DFT results

hexagonal GePb₃Zr₅ (#193) by r2SCAN -> states at the Fermi level per eV per atom of its element (Zr 4d) 0.83, states at the Fermi level per eV per atom of its element (Pb 6s) 0.010, states at the Fermi level per eV per atom of its element (Pb 6p) 0.12, states at the Fermi level per eV per atom of its element (Ge 4s) 0.009, states at the Fermi level per eV per atom of its element (Ge 4p) 0.23
perovskite LaO₃Tm by r2SCAN -> rms displacement along one axis at 0 K (La) 0.034 Å, rms displacement along one axis at 0 K (Tm) 0.029 Å, rms displacement along one axis at 0 K (O) 0.061 Å
Ta6W2Mo (C2/m) by r2SCAN -> elastic constant (C11) 351 GPa, elastic constant (C12) 176 GPa, elastic constant (C13) 180 GPa, elastic constant (C22) 348 GPa, elastic constant (C23) 166 GPa, elastic constant (C33) 336 GPa
monoclinic CoNb₁₀Rh (#12) by HSE06 -> volume 17 Å³/atom
monoclinic KH₄C₂PO₆ (#4) by r2SCAN -> elastic constant (C11) 24.1 GPa, elastic constant (C12) 11.3 GPa, elastic constant (C13) 17.3 GPa, elastic constant (C22) 49.1 GPa, elastic constant (C23) 10.7 GPa, elastic constant (C33) 46.2 GPa
tetragonal AuGaTe₄Zn₂ (#121), temperature: 600, bands: hse06, carriers: holes, doping: 19 by r2SCAN's bands fitted to HSE06's (with spin-orbit coupling) -> band gap of the bands used, in HSE06 with spin-orbit coupling 1.09 eV
orthorhombic Br₅Cs₃Hg (#62), (011) surface, terminated by Br over Br and Cs by r2SCAN+rVV10 -> filled surface states above valence top 0.40 eV, tensile surface stress averaged over directions -0.1 N/m
CaAg6Sb2 (P4/mmm) by HSE06 (remark: doubtful) -> shear modulus (Hill average) 16.25 GPa, Young's modulus (Hill average) 44.65 GPa, elastic constant C11 79.71 GPa, elastic constant C33 98.42 GPa, Poisson's ratio (Hill average) 0.374, longitudinal speed of sound in a polycrystal 3.212 km/s
monoclinic Ba(ClO₃)₂·H₂O (#15), lithium interstitial, in equilibrium with the phases into which the crystal would decompose by r2SCAN with HSE06 band edges (remark: further charges may be stable) -> formation energy with Fermi level at valence band top (charge +1) -2.11 eV
tetragonal Al₆LaRh (#123) by r2SCAN (remark: metallic, and in good metals electrons carry most of the heat) -> bulk over shear modulus 1.65, longitudinal sound speed 6.24 km/s, transverse sound speed 3.61 km/s, mean sound speed 4.01 km/s, Debye temperature 445 K, minimum lattice thermal conductivity 1.0 W/(m K)
tetragonal Ir₃MgTi₂ (#123) by r2SCAN -> field gradient Vzz (Mg) -0.20 ×10²¹ V/m², field gradient's asymmetry (Mg) 0.00, quadrupole coupling size (Mg) 0.980 MHz, highest NQR line (Mg) 0.294 MHz, field gradient Vzz (Ti) 0.46 ×10²¹ V/m², field gradient's asymmetry (Ti) 0.00
monoclinic Co₂Fe₈PdPt (#12) by PBEsol -> formation energy 0.0 eV/atom
hexagonal PPdSr (#187) by r2SCAN -> width of hyperbolic range 0.52 eV, mean interband ε2 from 800 to 2500 nm 7.7
trigonal Br₆CsPuSc (#149) by r2SCAN+U -> energy above hull 19 meV/atom, density 3.96 g/cm³
trigonal N₈O₆P₆Sr₃ (#147), at 600 K by r2SCAN -> lattice thermal conductivity 2.0 W/(m K), isotopically pure lattice thermal conductivity 2.0 W/(m K), lattice thermal conductivity in 100 nm grains 1.8 W/(m K), lattice thermal diffusivity 0.71 mm²/s, isochoric heat capacity 2.88 MJ/(m³ K), heat capacity weighted anharmonic linewidth percent of frequency 3.2
tetragonal O₂Sr (#139), +2% uniaxial strain along [100] by r2SCAN -> energy relative to the unstrained cell 2.525 meV/atom, uniaxial stress, positive in tension 2.877 GPa